First-principles data

Sb$_2$S$_2$Te (R-3m), (0001)-plane biaxial strain: -1.5% by PBEsol on HSE06 bands with spin–orbit coupling => electron mobility at 300 K (mean over directions) 130.3 cm²/(V s), electron mobility at 300 K (in the strained plane, on average) 179.8 cm²/(V s), electron mobility at 300 K (normal to the strained plane) 31.40 cm²/(V s), hole mobility at 300 K (mean over directions) 18.70 cm²/(V s), hole mobility at 300 K (in the strained plane, on average) 19.76 cm²/(V s), hole mobility at 300 K (normal to the strained plane) 16.57 cm²/(V s)
ordered Ge$_{0.75}$Si$_{0.25}$ (P-4m2), uniaxial strain ∥ [001]: +1.5% by PBEsol on HSE06 bands with spin–orbit coupling (remark: doubtful) => electron mobility at 300 K (mean over directions) 18780 cm²/(V s), electron mobility at 300 K (along the stress) 21670 cm²/(V s), electron mobility at 300 K (across the stress, on average) 17340 cm²/(V s); vs experiment: Ge0.75Si0.25 (alloy, Fd-3m): electron mobility = 370 cm²/(V s) (2.9e+16 carriers per cm³)
tetragonal BaTiN2 (P4/nmm) by PBEsol on HSE06 bands with spin–orbit coupling => electron mobility at 300 K (mean over directions) 112.9 cm²/(V s), electron mobility at 300 K (in the basal plane) 169.4 cm²/(V s), electron mobility at 300 K (along c) 0.033 cm²/(V s), hole mobility at 300 K (mean over directions) 20.89 cm²/(V s), hole mobility at 300 K (in the basal plane) 31.28 cm²/(V s), hole mobility at 300 K (along c) 0.116 cm²/(V s)